Computed values

Compound, Symmetry, Case, Theory, Result
(001)-oriented LaYTe3 surface, "Cmcm, no. 63", a half layer of LaTe termination above Te, r2SCAN+rVV10, outward relaxation of surface La atoms relative to the slab center -0.73 angstrom; outward relaxation of surface Te atoms relative to the slab center 0.19 angstrom
C8H12Li2N2O13, P21/m, "(10-1) surface, ending in LiO2 over H6O2", r2SCAN+rVV10, outward relaxation of surface O atoms relative to the slab center -0.24 angstrom; outward relaxation of surface Li atoms relative to the slab center -0.25 angstrom
Ga(SO4)F, C2/c, "(11-1) surface, ending in O over S, O and 2 O", r2SCAN, outward relaxation of surface O atoms relative to the slab center 0.01 angstrom
(20-1)-oriented SiSeS surface, "C2/m, no. 12", S termination above Se, r2SCAN+rVV10, outward relaxation of surface S atoms relative to the slab center 0.02 angstrom
(101)-oriented Sr5InGe2 surface, "I4/mcm, no. 140", "a half layer of Sr termination above a half layer of In, a half layer of Sr and Ge", r2SCAN, outward relaxation of surface Sr atoms relative to the slab center -0.14 angstrom
(100)-oriented ordered CdTe0.5Se0.5 surface, "P-4m2, no. 115", a half layer of CdTe termination above CdSe, r2SCAN+rVV10, outward relaxation of surface Cd atoms relative to the slab center -0.69 angstrom; outward relaxation of surface Te atoms relative to the slab center 0.32 angstrom
(10-1)-oriented ordered SrTe0.75Se0.25 surface, "P2/c, no. 13", Sr4Te3Se termination above Sr4Te3Se, r2SCAN+rVV10, outward relaxation of surface Sr atoms relative to the slab center -0.09 angstrom; outward relaxation of surface Te atoms relative to the slab center 0.10 angstrom; outward relaxation of surface Se atoms relative to the slab center -0.10 angstrom
BaV2(P2O7)2, P-1, "(001) surface, ending in O over PO", r2SCAN+U, outward relaxation of surface O atoms relative to the slab center -0.01 angstrom